Calculated properties

| Compound | Space group | System | Functional | Acceptor ionization energy [eV] | Deepest defect energy level (above the VBM or below the CBM, whichever is closer) [eV] |
|---|---|---|---|---|---|
| W3MoSe8 | P-6m2 | Bi on Se's site | r2SCAN+rVV10, against HSE06's band edges | 0.20 | 0.20 |
| SiSe₂ (silicon(IV) selenide) | Ibam, no. 72 | Mn-for-Si substitution | r2SCAN+rVV10, against HSE06's band edges | 1.08 | 1.08 |